MnVF4 (Cmmm); r2SCAN+U; μ_0M_s: 0.30 T
Tl3AgMn2Br9 (P-3m1); r2SCAN+U+rVV10; μ_0M_s: 0.24 T; spin polarisation at the Fermi level: 100 %
Cs3U3SnS8 (R-3m); r2SCAN+rVV10; μ_0M_s: 0.17 T; spin polarisation at the Fermi level: 100 %
CsEu(BH<sub>4</sub>)<sub>3</sub> (P2<sub>1</sub>2<sub>1</sub>2); DFT (r2SCAN); μ_0M_s: 0.43 T
UAg2K2S4 (C2/m); DFT (r2SCAN); μ_0M_s: 0.11 T
RbPuTeBr<sub>2</sub> (Cmcm); r2SCAN+rVV10; μ_0M_s: 0.31 T
K2SrMnF6 (P21/c); r2SCAN+U; μ_0M_s: 0.35 T
CaFeRuGe<sub>2</sub> (I-4m2); DFT (r2SCAN); μ_0M_s: 0.34 T; spin polarisation at the Fermi level: -6 %
NaTlV<sub>2</sub>Cl<sub>8</sub> (R-3); r2SCAN+U+rVV10; μ_0M_s: 0.15 T
NiMn<sub>3</sub>Am<sub>4</sub>O<sub>12</sub> (P-1); r2SCAN+U; μ_0M_s: 0.55 T
FeRh<sub>3</sub>Al<sub>2</sub> (P4/mmm); DFT (r2SCAN); μ_0M_s: 0.64 T; spin polarisation at the Fermi level: -47 %
Ni<sub>3</sub>PtN (Pm-3m); DFT (r2SCAN); μ_0M_s: 0.34 T; spin polarisation at the Fermi level: -48 %
Ca4CuZn (P4/mmm); DFT (r2SCAN); μ_0M_s: 0.013 T; spin polarisation at the Fermi level: -23 %
Ba<sub>6</sub>Pd<sub>2</sub>As (C2/m); r2SCAN+rVV10; μ_0M_s: 0.016 T; spin polarisation at the Fermi level: 20 %
CaMn<sub>5</sub>I<sub>12</sub> (C2/m); r2SCAN+U+rVV10; μ_0M_s: 0.093 T
La4Ni3FeO12 (P-1); r2SCAN+U; μ_0M_s: 0.40 T; spin polarisation at the Fermi level: 100 %
K<sub>3</sub>CeCr<sub>2</sub>O<sub>8</sub> (Cm); r2SCAN+U; μ_0M_s: 0.15 T
NaCeCl4 (P-1); r2SCAN+U; μ_0M_s: 0.071 T
GdCu3Mn4O12 (Im-3); r2SCAN+U; μ_0M_s: 0.18 T; spin polarisation at the Fermi level: 100 %
La<sub>12</sub>Co<sub>6</sub>Ge (Im-3); DFT (r2SCAN); μ_0M_s: 0.013 T; spin polarisation at the Fermi level: -3 %
Yb2Sn2O7 (Fd-3m); DFT (r2SCAN); μ_0M_s: 0.17 T
Cs<sub>3</sub>Mn<sub>3</sub>V<sub>4</sub>O<sub>16</sub> (P-1); r2SCAN+U; μ_0M_s: 0.32 T
Sc<sub>2</sub>Ni<sub>15</sub>Ir<sub>2</sub> (R-3m); DFT (r2SCAN); μ_0M_s: 0.48 T; spin polarisation at the Fermi level: -58 %
CoNi<sub>2</sub>Cu<sub>2</sub> (P-3m1); DFT (r2SCAN); μ_0M_s: 0.68 T; spin polarisation at the Fermi level: -60 %